First-principles data

| crystal | space group | system | method | result |
|---|---|---|---|---|
| YTiO3F | C2/m | at 600 K | DFT (r2SCAN) | force from third-order IFCs as % of that from second-order IFCs at classical thermal displacements 20; four-phonon percentage of the total scattering rate of heat-carrying phonons 13; off-diagonal contribution to lattice thermal conductivity in percent 29 |
| trigonal SrCa$_{2}$Se$_{3}$ | #164 | - | r2SCAN+rVV10 | √⟨u_c²⟩ of Sr at 298 K 0.094 angstrom; square root of the mean-square displacement (MSD) of Sr along an axis normal to c at 298 K 0.090 angstrom; √⟨u_c²⟩ of Ca at 298 K 0.095 angstrom; square root of the mean-square displacement (MSD) of Ca along an axis normal to c at 298 K 0.095 angstrom; √⟨u_c²⟩ of Se at 298 K 0.091 angstrom; square root of the mean-square displacement (MSD) of Se along an axis normal to c at 298 K 0.091 angstrom |